{"formula": "Al₆MnGe₂", "sg": "P6̄2m", "xc": "DFT-HSE06", "remark": "without LO-TO splitting", "maximum zone-center phonon frequency (no LO-TO splitting) [cm⁻¹]": 332}
{"formula": "Ir₃Rh₃Ti₂", "sg": "Pmmm", "xc": "DFT-r2SCAN", "Ti 3d PDOS at EF (states/eV/Ti atom)": 0.50, "Rh 4d PDOS at EF (states/eV/Rh atom)": 0.58, "Ir 5d PDOS at EF (states/eV/Ir atom)": 0.65}
{"formula": "hafnium oxide (001) [Pbca]/hexagonal zinc oxide (101̄0) stack", "xc": "r²SCAN+rVV10", "work of separation [J m-2]": 1.67, "shortest film–substrate distance [angstrom]": 1.95, "interface dipole potential [eV]": 0.405}
{"formula": "GdBaSi₄N₇", "sg": "P6₃mc", "case": "155Gd Mössbauer spectrum", "xc": "DFT-r2SCAN", "isomer shift δ at the Gd site referred to a source embedded in SmPd₃ [mm/s]": 0.36, "nuclear quadrupole coupling constant of gadolinium [mm/s]": -1.52, "electric field gradient Vzz at Gd [×10²¹ V/m²]": -3.46, "ηQ(Gd)": 0.00}
{"formula": "AlAg₅F₈", "sg": "I4̄", "xc": "DFT-r2SCAN", "linear pressure coefficient of Eg [meV/GPa]": -47.1, "calculated band gap volume deformation potential [eV]": 0.93, "calculated rate of change of the minimum vertical gap with the natural logarithm of volume [eV]": 0.82, "B [GPa]": 19.7}
{"formula": "Cu2MgGeTe4", "sg": "I-42m", "case": "holes", "xc": "r²SCAN + spin-orbit coupling", "remark": "The undoped crystal's own electrons and holes change the coefficient by 10 μV/K or more up to 10¹⁸ per cm³ at 300 K, up to 10¹⁹ at 600 K and up to 10²⁰ at 900 K, and the second set's often at heavier doping and lower temperature too. Those values hang on the gap, and on giving electrons and holes the same relaxation time. r2SCAN usually makes a gap too narrow. HSE06 gives these bands a gap of 0.71 eV", "thermoelectric power (TEP) at 600 K with doping of 1e+18 per cubic centimetre [μV K⁻¹]": 12, "thermoelectric power (TEP) at 600 K with doping of 1e+19 per cubic centimetre [μV K⁻¹]": 227, "thermoelectric power (TEP) at 600 K with doping of 1e+20 per cubic centimetre [μV K⁻¹]": 167, "thermoelectric power (TEP) at 600 K with doping of 1e+21 per cubic centimetre [μV K⁻¹]": 68}
{"formula": "AlCrV", "sg": "I4mm", "xc": "DFT-r2SCAN", "elastic stiffness C11 [GPa]": 225, "elastic stiffness C12 [GPa]": 60.7, "elastic stiffness C13 [GPa]": 70.0, "elastic stiffness C33 [GPa]": 230, "elastic stiffness C44 [GPa]": 120, "elastic stiffness C66 [GPa]": 127}
{"formula": "Ga₅La₃SiO₁₄", "sg": "P3", "xc": "DFT-r2SCAN", "electric field gradient Vzz at La [×10²¹ V/m²]": -12.6, "ηQ(La)": 0.39, "La quadrupolar coupling magnitude [MHz]": 62.8, "highest nuclear quadrupole resonance frequency of lanthanum [MHz]": 13.3, "electric field gradient Vzz at Si [×10²¹ V/m²]": -2.15, "ηQ(Si)": 0.00}